Computed values

Within DFT (r2SCAN), cubic Co<sub>8</sub>RuSe<sub>8</sub> (space group Fm-3m) is found to have a plasma frequency of 1.35 eV, a rms Fermi velocity of 1.67 ×10⁵ m/s and a resistivity times mean free path of 49.8 ×10⁻¹⁶ Ω m².

Na2Tl2IrO6 (space group C2/m) was studied in DFT (r2SCAN), where its plasma frequency equals 1.39 eV, its rms Fermi velocity equals 1.92 ×10⁵ m/s, its resistivity times mean free path equals 59.8 ×10⁻¹⁶ Ω m², its lowest plasma frequency equals 0.33 eV, its highest plasma frequency equals 1.75 eV and its resistivity times mean free path along best axis equals 36.8 ×10⁻¹⁶ Ω m².

tetragonal Ti<sub>2</sub>VAuN (space group P4/mmm) was studied in DFT (r2SCAN), where its plasma frequency equals 2.74 eV, its rms Fermi velocity equals 2.82 ×10⁵ m/s, its resistivity times mean free path equals 20.2 ×10⁻¹⁶ Ω m², its lowest plasma frequency equals 2.64 eV, its highest plasma frequency equals 2.92 eV and its resistivity times mean free path along best axis equals 17.0 ×10⁻¹⁶ Ω m².

La2Ag (space group I4/mcm) was studied in DFT (r2SCAN), where its plasma frequency equals 3.35 eV, its rms Fermi velocity equals 3.45 ×10⁵ m/s, its resistivity times mean free path equals 16.0 ×10⁻¹⁶ Ω m², its lowest plasma frequency equals 3.08 eV, its highest plasma frequency equals 3.84 eV and its resistivity times mean free path along best axis equals 12.1 ×10⁻¹⁶ Ω m².

Within DFT (r2SCAN), tetragonal Sc<sub>2</sub>Co<sub>5</sub>InB<sub>2</sub> (space group P4/mbm) is found to have a plasma frequency of 1.46 eV, a rms Fermi velocity of 1.73 ×10⁵ m/s, a resistivity times mean free path of 43.7 ×10⁻¹⁶ Ω m², a lowest plasma frequency of 1.16 eV, a highest plasma frequency of 1.92 eV and a resistivity times mean free path along best axis of 28.3 ×10⁻¹⁶ Ω m².

monoclinic Tl<sub>2</sub>Mn<sub>2</sub>SnS<sub>6</sub> (space group C2/m) was studied in DFT (r2SCAN), where its plasma frequency equals 1.89 eV, its rms Fermi velocity equals 3.01 ×10⁵ m/s, its resistivity times mean free path equals 44.9 ×10⁻¹⁶ Ω m², its lowest plasma frequency equals 1.25 eV, its highest plasma frequency equals 2.53 eV and its resistivity times mean free path along best axis equals 28.3 ×10⁻¹⁶ Ω m².

Y2ZnAl3 (space group P63/mmc) was studied in DFT (r2SCAN), where its plasma frequency equals 4.02 eV, its rms Fermi velocity equals 4.26 ×10⁵ m/s, its resistivity times mean free path equals 14.1 ×10⁻¹⁶ Ω m², its lowest plasma frequency equals 3.47 eV, its highest plasma frequency equals 4.93 eV and its resistivity times mean free path along best axis equals 9.48 ×10⁻¹⁶ Ω m².

orthorhombic LaAs<sub>2</sub> (space group Cmce) was studied in r2SCAN+rVV10, where its plasma frequency equals 4.56 eV, its rms Fermi velocity equals 7.23 ×10⁵ m/s, its resistivity times mean free path equals 22.5 ×10⁻¹⁶ Ω m², its lowest plasma frequency equals 0.75 eV, its highest plasma frequency equals 6.12 eV and its resistivity times mean free path along best axis equals 12.0 ×10⁻¹⁶ Ω m².

Within DFT (r2SCAN), monoclinic Ti<sub>2</sub>NbMo (space group C2/m) is found to have a plasma frequency of 4.53 eV, a rms Fermi velocity of 3.28 ×10⁵ m/s, a resistivity times mean free path of 8.46 ×10⁻¹⁶ Ω m², a lowest plasma frequency of 3.31 eV, a highest plasma frequency of 5.08 eV and a resistivity times mean free path along best axis of 6.85 ×10⁻¹⁶ Ω m².

Pd4Pt7In (space group P-1) was studied in DFT (r2SCAN), where its plasma frequency equals 3.77 eV, its rms Fermi velocity equals 2.52 ×10⁵ m/s, its resistivity times mean free path equals 10.6 ×10⁻¹⁶ Ω m², its lowest plasma frequency equals 3.38 eV, its highest plasma frequency equals 4.29 eV and its resistivity times mean free path along best axis equals 8.55 ×10⁻¹⁶ Ω m².

Within DFT (r2SCAN), orthorhombic Sc<sub>7</sub>Rh<sub>2</sub>Bi<sub>2</sub> (space group Imm2) is found to have a plasma frequency of 2.05 eV, a rms Fermi velocity of 2.37 ×10⁵ m/s, a resistivity times mean free path of 34.2 ×10⁻¹⁶ Ω m², a lowest plasma frequency of 0.70 eV, a highest plasma frequency of 3.27 eV and a resistivity times mean free path along best axis of 15.3 ×10⁻¹⁶ Ω m².

cubic CuAuBe<sub>4</sub> (space group F-43m) was studied in DFT (r2SCAN), where its plasma frequency equals 5.41 eV, its rms Fermi velocity equals 9.27 ×10⁵ m/s and its resistivity times mean free path equals 15.8 ×10⁻¹⁶ Ω m².

Within DFT (r2SCAN), orthorhombic La<sub>2</sub>InSn (space group Amm2) is found to have a plasma frequency of 2.50 eV, a rms Fermi velocity of 3.85 ×10⁵ m/s, a resistivity times mean free path of 33.2 ×10⁻¹⁶ Ω m², a lowest plasma frequency of 1.76 eV, a highest plasma frequency of 3.44 eV and a resistivity times mean free path along best axis of 18.0 ×10⁻¹⁶ Ω m².

Ba2Mg4In3Ga (space group P-4m2) was studied in DFT (r2SCAN), where its plasma frequency equals 4.43 eV, its rms Fermi velocity equals 6.21 ×10⁵ m/s, its resistivity times mean free path equals 16.2 ×10⁻¹⁶ Ω m², its lowest plasma frequency equals 3.82 eV, its highest plasma frequency equals 4.70 eV and its resistivity times mean free path along best axis equals 14.4 ×10⁻¹⁶ Ω m².

Within r2SCAN+rVV10, monoclinic Fr<sub>4</sub>BiBr (space group C2/c) is found to have a plasma frequency of 0.27 eV, a rms Fermi velocity of 2.71 ×10⁵ m/s, a lowest plasma frequency of 0.25 eV and a highest plasma frequency of 0.30 eV.

Within DFT (r2SCAN), tetragonal Ca<sub>2</sub>Pd<sub>3</sub>CuSb<sub>4</sub> (space group P-4m2) is found to have a plasma frequency of 4.03 eV, a rms Fermi velocity of 6.38 ×10⁵ m/s, a resistivity times mean free path of 20.5 ×10⁻¹⁶ Ω m², a lowest plasma frequency of 3.53 eV, a highest plasma frequency of 4.25 eV and a resistivity times mean free path along best axis of 18.2 ×10⁻¹⁶ Ω m².

Within DFT (r2SCAN), tetragonal NbPd<sub>2</sub>Pt<sub>9</sub> (space group P4/mmm) is found to have a plasma frequency of 4.20 eV, a rms Fermi velocity of 3.03 ×10⁵ m/s, a resistivity times mean free path of 9.62 ×10⁻¹⁶ Ω m², a lowest plasma frequency of 3.54 eV, a highest plasma frequency of 4.49 eV and a resistivity times mean free path along best axis of 8.74 ×10⁻¹⁶ Ω m².

Within DFT (r2SCAN), tetragonal Eu<sub>5</sub>Pb<sub>3</sub> (space group I4/mcm) is found to have a plasma frequency of 1.24 eV, a rms Fermi velocity of 1.07 ×10⁵ m/s, a resistivity times mean free path of 51.1 ×10⁻¹⁶ Ω m², a lowest plasma frequency of 0.60 eV, a highest plasma frequency of 1.98 eV and a resistivity times mean free path along best axis of 25.0 ×10⁻¹⁶ Ω m².

Within DFT (r2SCAN), tetragonal Zr<sub>5</sub>Fe<sub>4</sub>Au (space group P4/mmm) is found to have a plasma frequency of 3.62 eV, a rms Fermi velocity of 3.41 ×10⁵ m/s, a resistivity times mean free path of 14.6 ×10⁻¹⁶ Ω m², a lowest plasma frequency of 1.94 eV, a highest plasma frequency of 4.21 eV and a resistivity times mean free path along best axis of 10.8 ×10⁻¹⁶ Ω m².

SrCa2AuN (space group P4/mmm) was studied in DFT (r2SCAN), where its plasma frequency equals 3.32 eV, its rms Fermi velocity equals 4.58 ×10⁵ m/s, its resistivity times mean free path equals 22.6 ×10⁻¹⁶ Ω m², its lowest plasma frequency equals 3.28 eV, its highest plasma frequency equals 3.41 eV and its resistivity times mean free path along best axis equals 21.8 ×10⁻¹⁶ Ω m².

Within DFT (r2SCAN), V5Ru2Rh (space group I4/mmm) is found to have a plasma frequency of 4.16 eV, a rms Fermi velocity of 2.94 ×10⁵ m/s, a resistivity times mean free path of 10.3 ×10⁻¹⁶ Ω m², a lowest plasma frequency of 4.11 eV, a highest plasma frequency of 4.25 eV and a resistivity times mean free path along best axis of 10.1 ×10⁻¹⁶ Ω m².

Within DFT (r2SCAN), monoclinic Ir<sub>5</sub>In<sub>2</sub>B<sub>4</sub> (space group Cm) is found to have a plasma frequency of 2.65 eV, a rms Fermi velocity of 3.67 ×10⁵ m/s, a resistivity times mean free path of 27.7 ×10⁻¹⁶ Ω m², a lowest plasma frequency of 2.11 eV, a highest plasma frequency of 3.16 eV and a resistivity times mean free path along best axis of 20.6 ×10⁻¹⁶ Ω m².

rhombohedral Mg<sub>4</sub>Pd<sub>3</sub>Cu (space group R-3m) was studied in DFT (r2SCAN), where its plasma frequency equals 7.51 eV, its rms Fermi velocity equals 10.0 ×10⁵ m/s, its resistivity times mean free path equals 8.96 ×10⁻¹⁶ Ω m², its lowest plasma frequency equals 7.20 eV, its highest plasma frequency equals 7.66 eV and its resistivity times mean free path along best axis equals 8.70 ×10⁻¹⁶ Ω m².

Within DFT (r2SCAN), ullmannite NiSbS is found to have a plasma frequency of 2.51 eV, a rms Fermi velocity of 3.16 ×10⁵ m/s and a resistivity times mean free path of 28.6 ×10⁻¹⁶ Ω m².